DFT results

Q: What does DFT (r2SCAN) give for TaMn2Al5 (I4/mmm)?
A: The ħω_p (intraband, unscreened) is 3.59 eV, the smallest principal Drude plasma energy ħω_p is 3.32 eV, the energy of the lowest-lying plasmon is 17.79 eV, the solar absorptance at zero transmittance is 44 %, the T_lum (film thickness 10 nm) is 21 % and the bandwidth of hyperbolic dispersion is 0.00 eV.

Q: What does DFT (r2SCAN) give for BaAg₂Zn (R3̄m)?
A: The ħω_p (intraband, unscreened) is 5.03 eV, the smallest principal Drude plasma energy ħω_p is 3.10 eV, the energy of the lowest-lying plasmon is 7.49 eV, the plasmonic quality factor −ε1/ε2 at 633 nm is 1.3, the solar absorptance at zero transmittance is 31 % and the T_lum (film thickness 10 nm) is 49 %.